Simulation summary

Ag2BeSnSe4(001) in #121, top layer half a layer of Ag, then 2 Se
functional: r2SCAN+rVV10
calculated gap at face: 0.16 eV

In6S7 in P21/m, (10-2) surface, ending in In over 2 S
functional: DFT (r2SCAN)
calculated gap at face: 0.46 eV

AgHgPS4 in Pc, (010) surface, ending in S over HgS
functional: DFT (r2SCAN)
calculated gap at face: 1.85 eV

SmBS3(010) in #33, top layer S, then S
functional: DFT (r2SCAN)
remark: 4f levels left out
calculated gap at face: 2.49 eV

rhombohedral CrBr3(10-17), top layer Br, then Br, Br, Cr, Br and Cr
functional: r2SCAN+U+rVV10
calculated gap at face: 1.44 eV

Na2Mn3Cl8(11-23) in #166, top layer 0.5 Cl (out of 2 Cl), then half a layer of Mn, 1.5 Cl (out of 2 Cl) and Cl
functional: r2SCAN+U
calculated gap at face: 3.82 eV

LiYW2O8(100) in #13, top layer O, then half a layer of Li and O
functional: DFT (r2SCAN)
calculated gap at face: 4.05 eV

Ba3P6O6N8(11-21) in #147, top layer N, then P
functional: DFT (r2SCAN)
calculated gap at face: 4.56 eV

KMnHP3O10(10-1) in #15, top layer O (out of PO), then P (out of PO) and 2 O
functional: r2SCAN+U
calculated gap at face: 1.00 eV

infinite-layer CaCuO2(001), top layer half a layer of CuO2, then Ca
functional: DFT (r2SCAN)
calculated gap at face: 0.20 eV

Mg2CdSeS2(310) in #36, top layer MgCdSeS, then MgS
functional: r2SCAN+rVV10
calculated gap at face: 2.62 eV

SrAgTeF in P4/nmm, (102) surface, ending in AgF over Te
functional: DFT (r2SCAN)
calculated gap at face: 1.38 eV

CuNiF4 in P21/c, (010) surface, ending in 2 F over CuNi
functional: r2SCAN+U
calculated gap at face: 1.05 eV

Sr2YInS5(100) in #36, top layer Sr2YInS5, then Sr2YInS5
functional: DFT (r2SCAN)
calculated gap at face: 1.76 eV

Ca4HfN4(2-21) in #2, top layer CaN (out of Ca4HfN4), then Ca3HfN3 (out of Ca4HfN4) and Ca4HfN4
functional: DFT (r2SCAN)
calculated gap at face: 0.12 eV

YCrO4F in C2/m, (110) surface, ending in F over O
functional: DFT (r2SCAN)
calculated gap at face: 2.66 eV

Li2AlO(BO3) in #14, (001) facet, top layer O, then B
functional: DFT (r2SCAN)
calculated gap at face: 4.56 eV